At the r2SCAN+rVV10 level, P63/mmc Ti2AlC(0001) on Pnma MoO3(100) shows a shortest distance across the interface of 1.95 Å and a dipole potential step across the interface of -1.69 eV.
At the DFT (r2SCAN) level, hexagonal Ga2Cu2ZrY in P-6m2, hexagonal shows a plasma energy ħω_p of 3.31 eV, a √⟨v_F²⟩ of 4.61 ×10⁵ m/s, a bulk resistivity × electron mean free path of 23.3 ×10⁻¹⁶ Ω m², a smallest principal plasma frequency of 2.70 eV, a Drude plasma energy (maximum over directions) of 3.57 eV and a best-axis ρλ of 23.1 ×10⁻¹⁶ Ω m².
At the r2SCAN+rVV10 level, h-BN in P63/mmc (at 600 K) shows a phonon frequency at which cumulative κ_lat reaches 50% of the total of 454 cm⁻¹ and a phonon frequency at which cumulative κ_lat reaches 90% of the total of 815 cm⁻¹.
At the DFT (r2SCAN) level, monoclinic Sr2CaB2O6 in C2/m, monoclinic (T/K = 600) shows a phonon frequency at 50% of cumulative κ_lat (grain size 100 nm) of 74 cm⁻¹ and a phonon frequency at 90% of cumulative κ_lat (grain size 100 nm) of 329 cm⁻¹.
According to r2SCAN+SOC, NaTiSe2 in R-3m has an orbital moment per Ti atom (M ∥ c) of -0.019 μ_B, an orbital moment per Ti atom (M ∥ a) of -0.020 μ_B and an orbital moment per Se atom (M ∥ a) of 0.002 μ_B.
At the r2SCANh level, Li3Ni5O10 in P1 shows a maximum local moment m_max of 1.67 μ_B, a μ_0M of 0.00 T and a min(E_non-FM) − E_FM of -2 meV per magnetic atom.
According to r2SCAN+rVV10, triclinic Na2Sb5O3S2C2N2F9 in P-1, triclinic has a conduction-band effective mass of 4.40 m₀.
According to DFT (r2SCAN), tetragonal Ga3Rh2Ir in P4/mmm, tetragonal has a phonon-limited basal-plane resistivity at 300 K of 14.27 μΩ·cm, a ρ_ph(300 K) along c of 15.78 μΩ·cm, a dimensionless electron–phonon coupling λ_el-ph of 0.248 and a 300 K electron mean free path of 14.35 nm.
At the DFT (r2SCAN) level, LaAu2Zn5 in Immm shows an abs. cross section per particle volume (small sphere in water, 400–700 nm) of 19 μm²/μm³ and an abs. cross section per particle volume (small sphere in water, 700–1350 nm) of 3.8 μm²/μm³.
According to DFT (r2SCAN), tetragonal Al4SiO8 in P-4m2, tetragonal has a mean atomic volume of 8.9 Å³/atom.
According to DFT (r2SCAN), a delafossite GaCuO2(01-12) slab (outermost layer O, subsurface CuGa) has an E_surf of 0.86 J/m².
At the DFT (r2SCAN) level, monoclinic Al7InN8 in Cm, monoclinic shows an incompressibility of 199 GPa.